Computed values

Within r²SCAN, K2CrO4 (space group Pnma) is found to have a mean Bader basin volume (K) of 19.2 Å³, a mean Bader basin volume (Cr) of 7.1 Å³ and a mean Bader basin volume (O) of 17.6 Å³. Sc2RhSi3 (space group P63/mmc) was studied in r²SCAN, where its elastic constant (C11) equals 295 GPa, its elastic constant (C12) equals 120 GPa, its elastic constant (C13) equals 50.9 GPa, its elastic constant (C33) equals 161 GPa and its elastic constant (C44) equals 56.3 GPa. Conduction electrons in Cs2PbO3 (space group #63) was studied in HSE06 + SOC, where its Seebeck coefficient at 300 K (doping 1e+18 per cm³) equals -400 μV/K, its Seebeck coefficient at 300 K (doping 1e+19 per cm³) equals -210 μV/K and its Seebeck coefficient at 300 K (doping 1e+20 per cm³) equals -68 μV/K. Within r2SCAN+rVV10, CsAt (space group Pm-3m) is found to have an energy above hull of 0.0 meV/atom, a density of 5.70 g/cm³ and a formation energy with spin-orbit coupling of -1.505 eV/atom. Within r²SCAN, BaRuZn2In (space group #123) is found to have a formation energy of -0.24 eV/atom. CaMg8Ni4 (space group #139) was studied in r²SCAN, where its plasma frequency equals 4.52 eV, its rms Fermi velocity equals 5.42 ×10⁵ m/s, its resistivity times mean free path equals 13.6 ×10⁻¹⁶ Ω m², its lowest plasma frequency equals 3.69 eV, its highest plasma frequency equals 4.88 eV and its resistivity times mean free path along best axis equals 11.8 ×10⁻¹⁶ Ω m². Within HSE, Mg4P6N12Te (space group #217) is found to have a theoretical least direct gap of 6.09 eV, a theoretical band gap with spin-orbit coupling of 5.93 eV and a theoretical least direct gap with spin-orbit coupling of 5.93 eV. BaMg2Pt2 (space group #139) was studied in r²SCAN, where its states at the Fermi level equals 0.35 per eV per atom.